At the r²SCAN level, M'-ErTaO4 shows an erbium phonon band centre of 137 cm-1, a tantalum phonon band centre of 188 cm-1 and an oxygen phonon band centre of 465 cm-1.
According to r²SCAN, the lithium vanadium oxide Li3VO4 in Pnma, orthorhombic has a lithium phonon band centre of 408 cm-1, a vanadium phonon band centre of 419 cm-1 and an oxygen phonon band centre of 442 cm-1.
According to r²SCAN, the thallium technetium fluoride Tl2TcF6 in P-3m1, trigonal has a thallium phonon band centre of 43 cm-1, a technetium phonon band centre of 258 cm-1 and a fluorine phonon band centre of 270 cm-1.
According to r²SCAN, the radium magnesium molybdenum oxide Ra2MgMoO6 in Fm-3m, cubic has a radium phonon band centre of 91 cm-1, a magnesium phonon band centre of 261 cm-1, a molybdenum phonon band centre of 273 cm-1 and an oxygen phonon band centre of 398 cm-1.
At the r²SCAN level, sillenite-type Bi12SiO20 shows a bismuth phonon band centre of 107 cm-1, a silicon phonon band centre of 561 cm-1 and an oxygen phonon band centre of 387 cm-1.
At the r2SCAN+rVV10 level, La4N2Te3 in Pnma shows a lanthanum phonon band centre of 119 cm-1, a nitrogen phonon band centre of 402 cm-1 and a tellurium phonon band centre of 92 cm-1.
At the r2SCAN+U level, the sodium titanium chloride Na2Ti3Cl8 in C2/m, monoclinic shows a sodium phonon band centre of 139 cm-1, a titanium phonon band centre of 190 cm-1 and a chlorine phonon band centre of 168 cm-1.
At the r2SCAN+rVV10 level, SnClF in Pnma shows a tin phonon band centre of 100 cm-1, a chlorine phonon band centre of 143 cm-1 and a fluorine phonon band centre of 235 cm-1.